We ran r2SCAN with HSE06 band edges on a H monovacancy in alpha-potassium bifluoride (defect formation energy minimized over growth conditions) and found that its charge-state +1 formation energy (EF at the VB maximum) is -0.11 eV, its charge-state 0 formation energy (EF at the VB maximum) is 0.98 eV and its charge-state -1 formation energy (EF at the VB maximum) is 4.66 eV.
When a Zn-on-Mg antisite in tetragonal MgCd2ZnTe4 (space group I-4) (defect formation energy minimized over growth conditions) is calculated with r2SCAN+rVV10 with HSE06 band edges, the charge-state 0 formation energy (EF at the VB maximum) is 0.01 eV.
We ran r2SCAN with HSE06 band edges on Sn-site N in tetragonal Ba3Sn2 (space group P43212) (defect formation energy minimized over growth conditions) and found that its charge-state +1 formation energy (EF at the VB maximum) is 1.84 eV and its charge-state -1 formation energy (EF at the VB maximum) is 2.82 eV.
We ran r2SCAN with HSE06 band edges on an Ag monovacancy in hexagonal CaAgP (space group P-62m) (defect formation energy minimized over growth conditions) and found that its charge-state 0 formation energy (EF at the VB maximum) is 0.31 eV and its charge-state -1 formation energy (EF at the VB maximum) is 0.34 eV.
We ran r2SCAN with HSE06 band edges on Se-site F in monoclinic Cu6Zn3Sn3Se4S8 (space group Cm) (lattice site 2a (0.22 0 0.42), growth environment most favourable for its incorporation) (remark: further charges may be stable) and found that its charge-state +1 formation energy (EF at the VB maximum) is 0.65 eV, its charge-state 0 formation energy (EF at the VB maximum) is 1.41 eV and its charge-state -1 formation energy (EF at the VB maximum) is 2.03 eV.
When interstitial H in Cu2BeSnS4 (space group I-42m) (in the growth that favours it most) is calculated with r2SCAN with HSE06 band edges (remark: further charges may be stable), the charge-state +1 formation energy (EF at the VB maximum) is 1.05 eV and the charge-state -1 formation energy (EF at the VB maximum) is 2.85 eV.
When a Se monovacancy in hexagonal LaSeF (lanthanum fluoride selenide) (space group P63/mmc) (defect formation energy minimized over growth conditions) is calculated with r2SCAN with HSE06 band edges (remark: further charges may be stable), the charge-state +2 formation energy (EF at the VB maximum) is -3.13 eV and the charge-state +1 formation energy (EF at the VB maximum) is -0.83 eV.
We ran r2SCAN with HSE06 band edges on O-site N in orthorhombic SrBiO2Br (space group Cmcm) (defect formation energy minimized over growth conditions) and found that its charge-state +3 formation energy (EF at the VB maximum) is 1.12 eV, its charge-state +2 formation energy (EF at the VB maximum) is 1.36 eV, its charge-state 0 formation energy (EF at the VB maximum) is 3.56 eV and its charge-state -1 formation energy (EF at the VB maximum) is 5.10 eV.
We ran r2SCAN with HSE06 band edges on interstitial Si in Zr3SiO8 (space group I-42m) (in the growth that favours it most) (remark: further charges may be stable) and found that its charge-state +4 formation energy (EF at the VB maximum) is -11.05 eV, its charge-state +3 formation energy (EF at the VB maximum) is -6.17 eV, its charge-state +2 formation energy (EF at the VB maximum) is -2.42 eV, its charge-state +1 formation energy (EF at the VB maximum) is 2.44 eV and its charge-state 0 formation energy (EF at the VB maximum) is 6.66 eV.
We ran r2SCAN with HSE06 band edges on interstitial H in ZnInGaO4 (space group Cmcm) (in the growth that favours it most) and found that its charge-state +1 formation energy (EF at the VB maximum) is -2.10 eV and its charge-state 0 formation energy (EF at the VB maximum) is 0.62 eV.
We ran r2SCAN+rVV10 with HSE06 band edges on Sc on Zr's site in 1T-ZrS2 (space group P-3m1) (in the growth that favours it most) and found that its charge-state +1 formation energy (EF at the VB maximum) is 1.69 eV, its charge-state 0 formation energy (EF at the VB maximum) is 1.37 eV and its charge-state -1 formation energy (EF at the VB maximum) is 1.39 eV.
When the Bi self-interstitial in tetragonal AgBi4F13 (space group I-4) (defect formation energy minimized over growth conditions) is calculated with r2SCAN with HSE06 band edges (remark: further charges may be stable), the charge-state +3 formation energy (EF at the VB maximum) is -4.01 eV, the charge-state +2 formation energy (EF at the VB maximum) is -0.95 eV, the charge-state +1 formation energy (EF at the VB maximum) is 2.25 eV, the charge-state 0 formation energy (EF at the VB maximum) is 6.34 eV, the charge-state -1 formation energy (EF at the VB maximum) is 9.96 eV and the charge-state -2 formation energy (EF at the VB maximum) is 14.05 eV.
When a Zn-on-Sn antisite in kesterite-type CZTSe (defect formation energy minimized over growth conditions) is calculated with r2SCAN with HSE06 band edges (remark: further charges may be stable), the charge-state -1 formation energy (EF at the VB maximum) is 1.86 eV and the charge-state -2 formation energy (EF at the VB maximum) is 2.05 eV.
When the Ga self-interstitial in orthorhombic Ga4SnO7 (space group Pmn21) (defect formation energy minimized over growth conditions) is calculated with r2SCAN with HSE06 band edges (remark: further charges may be stable), the charge-state +3 formation energy (EF at the VB maximum) is -4.08 eV and the charge-state +2 formation energy (EF at the VB maximum) is -2.67 eV.
When the Se self-interstitial in defect chalcopyrite zinc aluminum selenide (defect formation energy minimized over growth conditions) is calculated with r2SCAN with HSE06 band edges, the charge-state +4 formation energy (EF at the VB maximum) is 1.28 eV, the charge-state +3 formation energy (EF at the VB maximum) is 0.65 eV, the charge-state +2 formation energy (EF at the VB maximum) is 0.42 eV, the charge-state +1 formation energy (EF at the VB maximum) is 1.30 eV, the charge-state 0 formation energy (EF at the VB maximum) is 2.20 eV and the charge-state -2 formation energy (EF at the VB maximum) is 7.97 eV.
We ran r2SCAN with HSE06 band edges on As-site Se in tetragonal MgAs2 (space group I4122) (defect formation energy minimized over growth conditions) and found that its charge-state +1 formation energy (EF at the VB maximum) is 0.72 eV, its charge-state 0 formation energy (EF at the VB maximum) is 1.96 eV, its charge-state -1 formation energy (EF at the VB maximum) is 3.36 eV, its charge-state -2 formation energy (EF at the VB maximum) is 5.29 eV and its charge-state -3 formation energy (EF at the VB maximum) is 6.83 eV.
We ran r2SCAN with HSE06 band edges on Ti-site Ag in rutile titanium dioxide (space group P42/mnm) (defect formation energy minimized over growth conditions) and found that its charge-state -1 formation energy (EF at the VB maximum) is 4.64 eV, its charge-state -2 formation energy (EF at the VB maximum) is 6.08 eV and its charge-state -3 formation energy (EF at the VB maximum) is 7.94 eV.
We ran r2SCAN with HSE06 band edges on S-site F in tetragonal AgCuCdSiS4 (space group I-4) (defect formation energy minimized over growth conditions) and found that its charge-state +1 formation energy (EF at the VB maximum) is 0.27 eV, its charge-state 0 formation energy (EF at the VB maximum) is 2.05 eV, its charge-state -1 formation energy (EF at the VB maximum) is 3.99 eV and its charge-state -2 formation energy (EF at the VB maximum) is 6.71 eV.
When Pb-site Tm in rock-salt lead telluride (defect formation energy minimized over growth conditions) is calculated with r2SCAN+rVV10 with HSE06 band edges (remark: further charges may be stable), the charge-state +1 formation energy (EF at the VB maximum) is -0.68 eV and the charge-state 0 formation energy (EF at the VB maximum) is 0.47 eV.
When a Sn monovacancy in 2H-tin disulfide (defect formation energy minimized over growth conditions) is calculated with r2SCAN+rVV10 with HSE06 band edges (remark: further charges may be stable), the charge-state +4 formation energy (EF at the VB maximum) is -1.36 eV, the charge-state +3 formation energy (EF at the VB maximum) is -0.01 eV, the charge-state +2 formation energy (EF at the VB maximum) is 0.44 eV, the charge-state +1 formation energy (EF at the VB maximum) is 1.44 eV, the charge-state 0 formation energy (EF at the VB maximum) is 2.36 eV and the charge-state -1 formation energy (EF at the VB maximum) is 4.80 eV.
When an O monovacancy in tetragonal perovskite lead titanate (1b lattice site, (x, y, z) = (0.5, 0.5, 0.84), growth limit where this defect forms most easily) is calculated with r2SCAN with HSE06 band edges (remark: further charges may be stable), the charge-state +2 formation energy (EF at the VB maximum) is -2.13 eV and the charge-state 0 formation energy (EF at the VB maximum) is 2.73 eV.
When Si-site Ir in β-silicon nitride (space group P63/m) (defect formation energy minimized over growth conditions) is calculated with r2SCAN with HSE06 band edges, the charge-state +2 formation energy (EF at the VB maximum) is 4.61 eV, the charge-state +1 formation energy (EF at the VB maximum) is 4.71 eV, the charge-state 0 formation energy (EF at the VB maximum) is 6.50 eV, the charge-state -1 formation energy (EF at the VB maximum) is 9.41 eV, the charge-state -2 formation energy (EF at the VB maximum) is 13.46 eV and the charge-state -3 formation energy (EF at the VB maximum) is 17.81 eV.
When Ga-site Si in hexagonal Ca6GaN5 (space group P63/mcm) (defect formation energy minimized over growth conditions) is calculated with r2SCAN with HSE06 band edges, the charge-state +1 formation energy (EF at the VB maximum) is -1.26 eV and the charge-state 0 formation energy (EF at the VB maximum) is 0.34 eV.
We ran r2SCAN with HSE06 band edges on a Hg-on-In antisite in monoclinic Cu2HgIn2S5 (space group Cm) (lattice site 2a (0.79 0 0.81), growth environment most favourable for its incorporation) and found that its charge-state 0 formation energy (EF at the VB maximum) is 0.51 eV and its charge-state -1 formation energy (EF at the VB maximum) is 0.54 eV.
We ran r2SCAN with HSE06 band edges on H in an interstitial position in cubic scandium nitride (defect formation energy minimized over growth conditions) and found that its charge-state +1 formation energy (EF at the VB maximum) is 0.73 eV and its charge-state 0 formation energy (EF at the VB maximum) is 1.65 eV.
We ran r2SCAN with HSE06 band edges on a Zn monovacancy in tetragonal MgZn3S4 (space group I-42m) (Wyckoff 4d, x = 0, y = 0.5, z = 0.25, most favourable chemical potentials for this defect) and found that its charge-state +4 formation energy (EF at the VB maximum) is 1.84 eV, its charge-state +3 formation energy (EF at the VB maximum) is 1.48 eV, its charge-state +2 formation energy (EF at the VB maximum) is 1.46 eV, its charge-state +1 formation energy (EF at the VB maximum) is 2.59 eV, its charge-state 0 formation energy (EF at the VB maximum) is 2.76 eV and its charge-state -1 formation energy (EF at the VB maximum) is 3.48 eV.
When the Mg self-interstitial in wurtzite magnesium telluride (defect formation energy minimized over growth conditions) is calculated with r2SCAN+rVV10 with HSE06 band edges, the charge-state +2 formation energy (EF at the VB maximum) is -2.42 eV, the charge-state +1 formation energy (EF at the VB maximum) is -0.33 eV, the charge-state 0 formation energy (EF at the VB maximum) is 2.35 eV, the charge-state -1 formation energy (EF at the VB maximum) is 5.95 eV and the charge-state -2 formation energy (EF at the VB maximum) is 9.64 eV.
When O-site F in monoclinic Ba2CaUO6 (space group C2/m) (Wyckoff position 4i (0.27, 0, 0.19), at the chemical potential limit that most favours the defect) is calculated with r2SCAN with HSE06 band edges, the charge-state +1 formation energy (EF at the VB maximum) is -2.48 eV and the charge-state 0 formation energy (EF at the VB maximum) is 0.25 eV.
When F on Te's site in CsHoCdTe3 (space group Cmcm) (site 8f at 0 0.38 0.54, in the growth that favours it most) is calculated with r2SCAN+rVV10 with HSE06 band edges (remark: further charges may be stable), the charge-state +1 formation energy (EF at the VB maximum) is 0.75 eV, the charge-state 0 formation energy (EF at the VB maximum) is 2.03 eV and the charge-state -1 formation energy (EF at the VB maximum) is 3.26 eV.
We ran r2SCAN with HSE06 band edges on a Sb monovacancy in hexagonal CaCuSb (space group P63/mmc) (defect formation energy minimized over growth conditions) (remark: further charges may be stable) and found that its charge-state -1 formation energy (EF at the VB maximum) is 1.77 eV, its charge-state -2 formation energy (EF at the VB maximum) is 1.94 eV and its charge-state -3 formation energy (EF at the VB maximum) is 2.63 eV.
We ran r2SCAN with HSE06 band edges on O-site F in trigonal BiGaTeO6 (space group P312) (defect formation energy minimized over growth conditions) and found that its charge-state +1 formation energy (EF at the VB maximum) is -0.92 eV, its charge-state 0 formation energy (EF at the VB maximum) is 1.60 eV and its charge-state -1 formation energy (EF at the VB maximum) is 3.47 eV.
We ran r2SCAN with HSE06 band edges on O-site Cl in cubic BaLa2O4 (space group Fd-3m) (defect formation energy minimized over growth conditions) (remark: further charges may be stable) and found that its charge-state +1 formation energy (EF at the VB maximum) is -2.68 eV.